Calculated properties

| Formula | Symmetry | Functional | Hole effective mass at 2° from the a axis [m_0] |
|---|---|---|---|
| CoF2·2H2O | P-1 | r²SCAN+U+rVV10 | 36 |